At the r2SCAN meta-GGA level, monoclinic Zn8GaAl2 [C2/m] shows an energy above the convex hull of 46 meV atom⁻¹, an E_coh of 1.94 eV/atom, a D(EF) of 0.28 per eV per atom, a γ_band of 7.3 mJ/(mol K²) and a density ρ of 6.52 g/cm³.

According to PET-OMAD-S (machine-learned potential), tetragonal Hf3C2N [I4/mmm] has a lowest zone-center optical phonon frequency (negative if imaginary) of 126.3 cm-1, a mean linear thermal expansivity at 300 K of 6.105 ppm/K, a Grüneisen parameter at 300 K of 1.662, a Cp(300 K) of 115.98 J/(mol K) and an entropy (298.15 K) of 127.08 J/(mol K).

According to r2SCAN meta-GGA, NbCoB [Pnma] has an energy above the convex hull of 47 meV atom⁻¹, an E_coh of 6.30 eV/atom, a D(EF) of 0.67 per eV per atom, a γ_band of 4.77 mJ/(mol K²) and a density ρ of 8.30 g/cm³.

At the r2SCAN meta-GGA level, tetragonal Ag2ZnBi [P4/mmm] shows an energy above the convex hull of 140 meV atom⁻¹, an E_coh of 2.26 eV/atom, a D(EF) of 0.28 per eV per atom, a γ_band of 2.64 mJ/(mol K²), a density ρ of 10.11 g/cm³ and a formation energy E_f calculated with spin–orbit coupling (SOC) of 0.129 eV/atom.

At the r²SCAN+rVV10 level, orthorhombic BaLaPdS3 [Cmcm] shows an energy above the convex hull of 95 meV atom⁻¹, an E_coh of 5.23 eV/atom, a D(EF) of 0.72 per eV per atom, a γ_band of 10.20 mJ/(mol K²) and a density ρ of 5.29 g/cm³.

At the r2SCAN meta-GGA level, BaIr5Si3 [Cmcm] shows an energy above the convex hull of 87 meV atom⁻¹, an E_coh of 6.37 eV/atom, a D(EF) of 0.59 per eV per atom, a γ_band of 12.51 mJ/(mol K²), a density ρ of 12.78 g/cm³ and a formation energy E_f calculated with spin–orbit coupling (SOC) of -0.622 eV/atom.

According to PBEsol+DMFT, Sc2Rh4InAl [P4/mmm] has a Sommerfeld coefficient of 3.752 mJ/(mol K²).

At the r2SCAN meta-GGA level, cubic Hg3Tl [Pm-3m] shows an energy above the convex hull of 0.0 meV atom⁻¹, an E_coh of 0.90 eV/atom, a D(EF) of 0.29 per eV per atom, a γ_band of 2.72 mJ/(mol K²), a density ρ of 12.26 g/cm³ and a formation energy E_f calculated with spin–orbit coupling (SOC) of 0.001 eV/atom.

At the r²SCAN+rVV10 level, hexagonal SrSb [P-62m] shows a constant-volume heat capacity at 50 K of 26.4 J/(mol K), a constant-volume heat capacity at 100 K of 41.4 J/(mol K), a constant-volume heat capacity at 200 K of 47.6 J/(mol K), a constant-volume heat capacity at 298 K of 48.8 J/(mol K), a constant-volume heat capacity at 600 K of 49.6 J/(mol K) and a constant-volume heat capacity at 1000 K of 49.8 J/(mol K).

According to PBEsol+DMFT, orthorhombic TiFe [Cmmm] (same cell size and shape as MnFe) has a Sommerfeld coefficient of 10.068 mJ/(mol K²). As measured, unstrained TiFe (CsCl type, Pm-3m) has a Sommerfeld coefficient of 0.18 mJ/(mol K²) (annealed).

At the r2SCAN meta-GGA level, orthorhombic V12Ga3Sn [Pmmm] shows an energy above the convex hull of 44 meV atom⁻¹, an E_coh of 4.44 eV/atom, a D(EF) of 0.96 per eV per atom, a γ_band of 36.2 mJ/(mol K²), a density ρ of 6.88 g/cm³ and a formation energy E_f calculated with spin–orbit coupling (SOC) of -0.201 eV/atom.

According to r²SCAN+U+rVV10, FeC2O4·2H2O [C2/c] has a constant-volume heat capacity at 50 K of 27 J/(mol K), a constant-volume heat capacity at 100 K of 73 J/(mol K), a constant-volume heat capacity at 200 K of 130 J/(mol K), a constant-volume heat capacity at 298 K of 169 J/(mol K), a constant-volume heat capacity at 600 K of 233 J/(mol K) and a constant-volume heat capacity at 1000 K of 270 J/(mol K).